At the PBEsol level, orthorhombic TlLaO$_{3}$ (space group No. 62) shows an average volume per atom of 15 Å3/atom.

At the r²SCAN+rVV10 level, amorphous Ge$_{0.19}$Si$_{0.3}$Te$_{0.14}$S$_{0.37}$ (remark: a learned potential made the glass) shows an average BEC of Ge of 1.05 e, an average BEC of S of -1.65 e, an average BEC of Si of 1.80 e and an average BEC of Te of -1.01 e.

According to r²SCAN, Ni8RuS8 (space group Fm-3m) has a magnon bandwidth of 154 meV.

At the HSE12 level, tetragonal Sr$_{2}$Ir$_{2}$AlSi (space group No. 99) ((001) biaxial strain, ε = -3%) shows a N(E) within ~0.2 eV of E$_{F}$ of 0.502 states/eV per atom.

At the r²SCAN with HSE06 band edges level, a Pd monovacancy in monoclinic BaPd$_{2}$S$_{4}$ (space group No. 11) (2e site (0.52, 0.25, 0.01)) (remark: further charges may be stable) shows a trap level E$_{t}$ − E$_{v}$ (2+/+) of 0.31 eV, a trap depth E$_{c}$ − E$_{t}$ (2+/+) of 1.47 eV, a trap level E$_{t}$ − E$_{v}$ (-/2-) of 1.44 eV and a trap depth E$_{c}$ − E$_{t}$ (-/2-) of 0.34 eV.

According to r²SCAN, tetragonal CaRh$_{4}$P$_{2}$ (space group No. 136) has a nearest-neighbour Rh–P distance of 2.39 angstrom and a nearest-neighbour Ca–P distance of 2.86 angstrom.

According to HSE06, LuFe2SiC (space group Cmcm) has a calculated band-gap energy of 0.0 eV.

At the HSE06 level, triclinic VO(SeO$_{3}$)·H$_{2}$O (space group No. 2) shows a magnitude of the largest V magnetic moment within atomic spheres of 0.71 Bohr magnetons and a magnitude of the largest O magnetic moment within atomic spheres of 0.12 Bohr magnetons.